First-principles data

Within HSE06 + SOC, p-type transport in S1 Se1 Y1 (space group Immm) is found to have a thermopower at 300 K for a doping level of 1e+18 cm⁻³ of 581 uV/K, a thermopower at 300 K for a doping level of 1e+19 cm⁻³ of 384 uV/K, a thermopower at 300 K for a doping level of 1e+20 cm⁻³ of 203 uV/K and a thermopower at 300 K for a doping level of 1e+21 cm⁻³ of 59 uV/K.
Within HSE06 + SOC, electron carriers in columbite-type tin(IV) oxide is found to have a thermopower at 300 K for a doping level of 1e+18 cm⁻³ of -301 uV/K, a thermopower at 300 K for a doping level of 1e+19 cm⁻³ of -126 uV/K and a thermopower at 300 K for a doping level of 1e+20 cm⁻³ of -32 uV/K.
P-type transport in In2 S2 Se1 (space group P-3m1) was studied in r2SCAN + SOC (remark: The undoped crystal's own electrons and holes change the coefficient by 10 μV/K or more up to 10¹⁸ per cm³ at 600 K and up to 10²⁰ at 900 K, and the second set's often at heavier doping and lower temperature too. Those values, of which some even have their sign reversed, hang on the gap, and on giving electrons and holes the same relaxation time. r2SCAN usually makes a gap too narrow. HSE06 gives these bands a gap of 1.02 eV), where its thermopower at 300 K for a doping level of 1e+18 cm⁻³ equals 683 uV/K, its thermopower at 300 K for a doping level of 1e+19 cm⁻³ equals 485 uV/K, its thermopower at 300 K for a doping level of 1e+20 cm⁻³ equals 288 uV/K and its thermopower at 300 K for a doping level of 1e+21 cm⁻³ equals 108 uV/K.
Holes in NaAlSiO4 (space group P213) was studied in r2SCAN + SOC (remark: The holes are so heavy that they may hop rather than move in bands, which the calculation assumes), where its thermopower at 300 K for a doping level of 1e+18 cm⁻³ equals 827 uV/K, its thermopower at 300 K for a doping level of 1e+19 cm⁻³ equals 629 uV/K, its thermopower at 300 K for a doping level of 1e+20 cm⁻³ equals 430 uV/K and its thermopower at 300 K for a doping level of 1e+21 cm⁻³ equals 234 uV/K.
Within HSE06 + SOC, electron carriers in Cs2 F6 Na1 Tl1 (space group Fm-3m) is found to have a thermopower at 300 K for a doping level of 1e+18 cm⁻³ of -454 uV/K, a thermopower at 300 K for a doping level of 1e+19 cm⁻³ of -260 uV/K, a thermopower at 300 K for a doping level of 1e+20 cm⁻³ of -97 uV/K and a thermopower at 300 K for a doping level of 1e+21 cm⁻³ of -23 uV/K.
Within HSE06 + SOC, holes in LiAuF6 (space group R-3) (remark: The holes are so heavy that they may hop rather than move in bands, which the calculation assumes) is found to have a thermopower at 300 K for a doping level of 1e+18 cm⁻³ of 812 uV/K, a thermopower at 300 K for a doping level of 1e+19 cm⁻³ of 614 uV/K, a thermopower at 300 K for a doping level of 1e+20 cm⁻³ of 416 uV/K and a thermopower at 300 K for a doping level of 1e+21 cm⁻³ of 219 uV/K.
Electron carriers in As2 Ba5 O1 S1 (space group Cmc2<sub>1</sub>) was studied in HSE06 + SOC, where its thermopower at 300 K for a doping level of 1e+18 cm⁻³ equals -399 uV/K, its thermopower at 300 K for a doping level of 1e+19 cm⁻³ equals -211 uV/K and its thermopower at 300 K for a doping level of 1e+20 cm⁻³ equals -74 uV/K.
Electron carriers in Ag1 In1 Mg1 Se3 (space group Cm) was studied in r2SCAN + SOC (remark: The undoped crystal's own electrons and holes change the coefficient by 10 μV/K or more up to 10¹⁸ per cm³ at 900 K, and the second set's often at heavier doping and lower temperature too. Those values hang on the gap, and on giving electrons and holes the same relaxation time. r2SCAN usually makes a gap too narrow. HSE06 gives these bands a gap of 1.21 eV), where its thermopower at 300 K for a doping level of 1e+18 cm⁻³ equals -244 uV/K, its thermopower at 300 K for a doping level of 1e+19 cm⁻³ equals -90 uV/K and its thermopower at 300 K for a doping level of 1e+20 cm⁻³ equals -26 uV/K.